Q: What does DFT-r2SCAN give for tetragonal Ba2 O9 S1 Ta7 in I4mm, #107?
A: The volume of the conventional unit cell is 1670 Å³ and the number of formula units Z is 6.

Task: estimate the DFT (LDA) result for monoclinic Pd2 Th5 in C2/c, #15.
Answer: volume of the conventional unit cell 748.7 Å³ and number of atoms in the cell 28

Q: What does PET-OMAD-S (machine-learned potential) give for paraelectric lithium metaniobate in R-3c, #167?
A: The volume of the conventional unit cell (hexagonal axes, 30 atoms) is 317.5 Å³.

Q: What does r2SCAN+rVV10 give for monoclinic strontium gallium tantalate (Sr2GaTaO6) in C2/m, #12?
A: The volume of the conventional unit cell (Z = 2) is 243.2 Å³.

Task: estimate the HSEsol result for monoclinic Au2 Cs1 I6 Rb1 in Cm, #8.
Answer: volume of the conventional unit cell 816.6 Å³ and number of formula units Z 2

Task: estimate the DFT-r2SCAN result for cubic Ag4 In1 Sb1 in F-43m, #216.
Answer: volume of the conventional unit cell 491.3 Å³, number of formula units Z 4 and volume per atom 20.47 Å³

Task: estimate the SevenNet-l3i5 (machine-learned potential) result for trigonal Cu2 Pt1 in P-3m1, #164.
Answer: volume of the conventional unit cell 80.46 Å³ and number of formula units Z 2

Q: What does BEEF-vdW give for orthorhombic B1 Re3 in Cmcm, #63?
A: The volume of the conventional unit cell is 200.5 Å³ and the number of formula units Z is 4.